DFT results

Compound & Space group & Functional & Result \\
\hline
orthorhombic TiTaMn & Imma & r²SCAN & bulk resistivity times mean free path along the axis where the product is largest 23.6 ×10⁻¹⁶ Ω m²; degree of transport spin polarisation 26 % \\
hexagonal Ti$_{2}$AgC & P6$_{3}$/mmc & r²SCAN & bulk resistivity times mean free path along the axis where the product is largest 24.3 ×10⁻¹⁶ Ω m²; degree of transport spin polarisation 7 % \\
ScZr2Pt9 & P4/mmm & r²SCAN & bulk resistivity times mean free path along the axis where the product is largest 26.2 ×10⁻¹⁶ Ω m² \\
orthorhombic Ti$_{2}$VAl$_{3}$ & Cmmm & r²SCAN & bulk resistivity times mean free path along the axis where the product is largest 23.0 ×10⁻¹⁶ Ω m² \\
Pt9ZnAl2 & P4/mmm & r²SCAN & bulk resistivity times mean free path along the axis where the product is largest 9.95 ×10⁻¹⁶ Ω m² \\
tetragonal La$_{4}$GeSb$_{2}$ & I$\bar{4}$2d & r²SCAN+rVV10 & bulk resistivity times mean free path along the axis where the product is largest 46.5 ×10⁻¹⁶ Ω m²; degree of transport spin polarisation 22 % \\
MgCuZn4 & Pmma & r²SCAN & bulk resistivity times mean free path along the axis where the product is largest 11.9 ×10⁻¹⁶ Ω m² \\
monoclinic Pt$_{4}$Au$_{2}$Si$_{7}$ & C2/m & r²SCAN & bulk resistivity times mean free path along the axis where the product is largest 126 ×10⁻¹⁶ Ω m² \\
tetragonal La$_{2}$MgPt$_{3}$Si$_{4}$ & P$\bar{4}$m2 & r²SCAN & bulk resistivity times mean free path along the axis where the product is largest 43.8 ×10⁻¹⁶ Ω m² \\
tetragonal YSc$_{2}$Sn & P4/mmm & r²SCAN & bulk resistivity times mean free path along the axis where the product is largest 23.0 ×10⁻¹⁶ Ω m²; degree of transport spin polarisation 20 % \\
monoclinic V$_{2}$MoS$_{6}$ & C2/m & r²SCAN+rVV10 & bulk resistivity times mean free path along the axis where the product is largest 241 ×10⁻¹⁶ Ω m² \\
monoclinic KAu$_{3}$Si$_{2}$ & C2/m & r²SCAN & bulk resistivity times mean free path along the axis where the product is largest 125 ×10⁻¹⁶ Ω m² \\
rhombohedral LaTaN$_{2}$ & R$\bar{3}$m & r²SCAN & bulk resistivity times mean free path along the axis where the product is largest 14.9 ×10⁻¹⁶ Ω m² \\
orthorhombic Y$_{3}$Cu$_{4}$Ge$_{4}$ & Immm & r²SCAN & bulk resistivity times mean free path along the axis where the product is largest 46.4 ×10⁻¹⁶ Ω m² \\
tetragonal SrFeCoSi$_{2}$ & I$\bar{4}$m2 & r²SCAN & bulk resistivity times mean free path along the axis where the product is largest 25.8 ×10⁻¹⁶ Ω m²; degree of transport spin polarisation 48 % \\
tetragonal TiCuGeAs & P4/nmm & r²SCAN & bulk resistivity times mean free path along the axis where the product is largest 57.1 ×10⁻¹⁶ Ω m² \\
CaMnCoSi2 & I-4m2 & r²SCAN & bulk resistivity times mean free path along the axis where the product is largest 22.4 ×10⁻¹⁶ Ω m²; degree of transport spin polarisation 48 % \\
rhombohedral Ca$_{3}$Pd$_{2}$Zn$_{7}$ & R$\bar{3}$m & r²SCAN & bulk resistivity times mean free path along the axis where the product is largest 17.5 ×10⁻¹⁶ Ω m² \\
orthorhombic Mg$_{14}$HfCu & Amm2 & r²SCAN & bulk resistivity times mean free path along the axis where the product is largest 34.9 ×10⁻¹⁶ Ω m² \\
rhombohedral VW$_{7}$ & R$\bar{3}$m & r²SCAN & bulk resistivity times mean free path along the axis where the product is largest 11.0 ×10⁻¹⁶ Ω m² \\
PtAgZn4 & C2/m & r²SCAN & bulk resistivity times mean free path along the axis where the product is largest 12.5 ×10⁻¹⁶ Ω m² \\
rhombohedral LaTiAs$_{2}$ & R$\bar{3}$m & r²SCAN & bulk resistivity times mean free path along the axis where the product is largest 32.6 ×10⁻¹⁶ Ω m² \\
tetragonal Y$_{2}$Sc$_{2}$Si$_{2}$C & I4/mmm & r²SCAN & bulk resistivity times mean free path along the axis where the product is largest 252 ×10⁻¹⁶ Ω m² \\
hexagonal CeRhIn & P$\bar{6}$2m & r²SCAN & bulk resistivity times mean free path along the axis where the product is largest 26.4 ×10⁻¹⁶ Ω m²; degree of transport spin polarisation -47 % \\
trigonal NiIr$_{2}$F$_{9}$ & P321 & r²SCAN+U & bulk resistivity times mean free path along the axis where the product is largest 353 ×10⁻¹⁶ Ω m²; degree of transport spin polarisation 100 % \\
orthorhombic Y$_{5}$RhAu$_{2}$ & Pbam & r²SCAN & bulk resistivity times mean free path along the axis where the product is largest 36.1 ×10⁻¹⁶ Ω m² \\
NdAu2Si2 & I4/mmm & r²SCAN & bulk resistivity times mean free path along the axis where the product is largest 17.7 ×10⁻¹⁶ Ω m² \\
orthorhombic La$_{3}$Au & Pnma & r²SCAN & bulk resistivity times mean free path along the axis where the product is largest 40.1 ×10⁻¹⁶ Ω m²; degree of transport spin polarisation 15 % \\
orthorhombic MnNiPd$_{3}$ & Cmcm & r²SCAN & bulk resistivity times mean free path along the axis where the product is largest 35.8 ×10⁻¹⁶ Ω m² \\
tetragonal Hf$_{3}$NbPd$_{2}$ & P4/mmm & r²SCAN & bulk resistivity times mean free path along the axis where the product is largest 14.1 ×10⁻¹⁶ Ω m² \\
MoCr3Rh4 & I4/mmm & r²SCAN & bulk resistivity times mean free path along the axis where the product is largest 14.9 ×10⁻¹⁶ Ω m² \\
tetragonal ScNi$_{2}$Rh & P4/mmm & r²SCAN & bulk resistivity times mean free path along the axis where the product is largest 10.1 ×10⁻¹⁶ Ω m²; degree of transport spin polarisation -9 % \\